{"compound": "CsPd(SO4)2", "space_group": "P-1", "method": "r2SCAN", "electrons per atom (filled shells, Cs 5p)": 6.0, "band centre from the valence band top (filled shells, Cs 5p) [eV]": -5.57, "electrons per atom (filled shells, Pd 4d)": 8.3, "band centre from the valence band top (filled shells, Pd 4d) [eV]": -2.05, "electrons per atom (filled shells, S 3p)": 1.2, "band centre from the valence band top (filled shells, S 3p) [eV]": -6.29}